Task: estimate the r²SCAN, of the electrons alone, at long wavelengths result for NaSeO2F [Cc].
Answer: refractive index 1.659 and birefringence 0.092

Task: estimate the r²SCAN, of the electrons alone, at long wavelengths result for the cesium indium fluoride CsInF4 [P4/mmm].
Answer: refractive index 1.472 and birefringence 0.005

Q: What does r²SCAN, of the electrons alone, at long wavelengths give for the barium rhenium oxide BaRe2O8 [R-3]?
A: The refractive index is 1.511 and the birefringence is 0.004.

Q: What does r²SCAN, of the electrons alone, at long wavelengths give for CaGeF6 [R-3]?
A: The refractive index is 1.404 and the birefringence is 0.007.

Q: What does r²SCAN, of the electrons alone, at long wavelengths give for TlAgTiTe3 [P21/m]?
A: The refractive index is 4.401 and the birefringence is 1.555.

Q: What does r²SCAN, of the electrons alone, at long wavelengths give for the potassium sodium tantalum oxide KNaTa2O6 [R3m]?
A: The refractive index is 2.174 and the birefringence is 0.010.

Task: estimate the r²SCAN, of the electrons alone, at long wavelengths result for WOI3 [Immm].
Answer: refractive index 2.971 and birefringence 1.196

Q: What does r²SCAN, of the electrons alone, at long wavelengths give for Sr4BiSbO [I4mm]?
A: The refractive index is 2.753 and the birefringence is 0.083.

Task: estimate the PBEsol, of the electrons alone result for NbO2F [P-6m2].
Answer: refractive index 2.058 and birefringence 0.508

Task: estimate the r²SCAN, of the electrons alone, at long wavelengths result for the cesium sodium titanium oxide CsNaTiO3 [Cmcm].
Answer: refractive index 1.849 and birefringence 0.212

Task: estimate the r²SCAN, of the electrons alone, at long wavelengths result for Li2CN2 [P6_3/mmc].
Answer: refractive index 1.674 and birefringence 0.442

Task: estimate the r²SCAN, of the electrons alone, at long wavelengths result for iodosodalite (Na4Al3Si3O12I).
Answer: refractive index 1.533 and birefringence 0.000

Q: What does r²SCAN, of the electrons alone, at long wavelengths give for ZnHfF6 [P312]?
A: The refractive index is 1.518 and the birefringence is 0.028.

Task: estimate the r²SCAN, of the electrons alone, at long wavelengths result for the lithium zirconium fluoride Li2ZrF6 [C2/c].
Answer: refractive index 1.521 and birefringence 0.035

Q: What does r²SCAN, of the electrons alone, at long wavelengths give for the zirconium titanium oxide ZrTiO4 [P2/c]?
A: The refractive index is 2.380 and the birefringence is 0.165.
Measurements on ZrTiO4 (Pbcn) find a refractive index of 2.2 (film, at 500 nm).

Q: What does r²SCAN, of the electrons alone, at long wavelengths give for LiSH [Cc]?
A: The refractive index is 1.730 and the birefringence is 0.008.

Q: What does r²SCAN, of the electrons alone, at long wavelengths give for Cu2ZnTiTe4 [Pmn21]?
A: The refractive index is 3.610 and the birefringence is 0.219.

Q: What does r²SCAN, of the electrons alone, at long wavelengths give for K2NiF4-type Sr2TiO4?
A: The refractive index is 2.133 and the birefringence is 0.053.

Q: What does r²SCAN, of the electrons alone, at long wavelengths give for CsVWO6 [P41]?
A: The refractive index is 2.214 and the birefringence is 0.198.

Task: estimate the r²SCAN, of the electrons alone, at long wavelengths result for the cesium thallium gallium fluoride Cs2TlGaF6 [Fm-3m].
Answer: refractive index 1.600 and birefringence 0.000

Q: What does r²SCAN, of the electrons alone, at long wavelengths give for MgSc2O4 [Fd-3m]?
A: The refractive index is 1.930 and the birefringence is 0.000.

Task: estimate the r²SCAN, of the electrons alone, at long wavelengths result for cubic K2LiAlF6 [Fm-3m].
Answer: refractive index 1.420 and birefringence 0.000
In experiments on K2LiAlF6 (phase not stated), the refractive index is 1.39 (at 589 nm, least principal value).

Q: What does r²SCAN, of the electrons alone, at long wavelengths give for YPaPoO6 [C2/m]?
A: The refractive index is 2.430 and the birefringence is 0.075.

Task: estimate the r²SCAN, of the electrons alone, at long wavelengths result for LuGeF7 [P2_12_12_1].
Answer: refractive index 1.494 and birefringence 0.007

Task: estimate the r²SCAN, of the electrons alone, at long wavelengths result for Mg6SbPN2 [Imm2].
Answer: refractive index 2.979 and birefringence 0.013

Q: What does r²SCAN, of the electrons alone, at long wavelengths give for Pb2B2O5 [P-1]?
A: The refractive index is 2.010 and the birefringence is 0.149.

Task: estimate the r²SCAN, of the electrons alone, at long wavelengths result for the rubidium beryllium fluoride RbBe2F5 [P321].
Answer: refractive index 1.346 and birefringence 0.008
When RbBe2F5 (phase not stated) is measured, the refractive index is 1.332 (mean index).

Q: What does r²SCAN, of the electrons alone, at long wavelengths give for scheelite-type LaAsO4?
A: The refractive index is 1.931 and the birefringence is 0.016.

Task: estimate the r²SCAN, of the electrons alone, at long wavelengths result for the potassium silver niobium oxide K2AgNbO4 [Amm2].
Answer: refractive index 2.118 and birefringence 0.242

Q: What does r²SCAN, of the electrons alone, at long wavelengths give for the cesium lead fluoride Cs2PbF4 [Aea2]?
A: The refractive index is 1.583 and the birefringence is 0.028.

Q: What does r²SCAN, of the electrons alone, at long wavelengths give for Na2Sb(AsF6)F6 [R-3]?
A: The refractive index is 1.364 and the birefringence is 0.003.

Q: What does r²SCAN, of the electrons alone, at long wavelengths give for CaMg2AsN [P4/mmm]?
A: The refractive index is 3.242 and the birefringence is 0.438.